First-principles data

At the r2SCAN level, the Nb 3d level in C14 NbCo₂ (reference: niobium, in space group 229) shows a XPS binding energy referenced to E_F of 202.80 eV, a shift in binding energy of 0.50 eV, a core-level shift excluding final-state screening of 0.57 eV and a screening contribution to ΔE_B of -0.07 eV.

According to r2SCAN, the Pt 4f level in B20 PtAl in P2₁3 (reference: platinum, in space group 225) has a XPS binding energy referenced to E_F of 72.21 eV, a shift in binding energy of 1.14 eV, a core-level shift excluding final-state screening of 0.29 eV and a screening contribution to ΔE_B of 0.85 eV.